Calculated properties

Within GGA-PBEsol, Rh3Zn2Al (010) (space group Cmmm) (12.6 Å thin film) is found to have a work function φ of 4.9 eV. Hf2GaSb3 (101) (space group P-4m2) (top layer a half-occupied layer of Sb, then Sb and 2 Hf) was studied in r²SCAN, where its work function φ equals 4.6 eV. TbCu4Ag (100) (space group F-43m) (top layer a half-occupied layer of Ag, then 2 Cu) was studied in r²SCAN, where its work function φ equals 4.3 eV. CaLaRh4In2 (11-20) (space group P-6m2) (6.8 Å thin film) was studied in GGA-PBEsol, where its work function φ equals 3.8 eV. Within r²SCAN, Hf3SiN (100) (space group Cmcm) (top layer Hf3SiN, then Hf3SiN) is found to have a work function φ of 3.5 eV. The (111) facet of ErSi (erbium monosilicide) (space group Cmcm) was studied in r2SCAN+rVV10, where its work function φ equals 3.8 eV. Within r²SCAN, SrIrGe3 (100) (space group I4mm) (top layer SrIrGe3, then SrIrGe3) is found to have a work function φ of 3.9 eV. Within r2SCAN+U, Y2Ni2O7 (211) (space group Fd-3m) (spin polarization neglected) is found to have a work function φ of 5.3 eV.